Computed values

According to r²SCAN, LaIr3B2 (P6/mmm, hexagonal) has a magnetic moment of 0.00 μB/atom.